Simulation summary

We ran PBEsol+DMFT on Fe6Sc2N in P4/mmm and found that its largest lasting moment of a d shell in the paramagnet is 1.513 μB and its largest instantaneous moment of a d shell is 2.163 μB.